First-principles data

Calculations on Cs₆K₃AlSb₄ (space group P6₃/mmc) with r2SCAN+rVV10 (remark: without LO-TO splitting) yield a highest optical phonon frequency at Γ of 302 cm-1.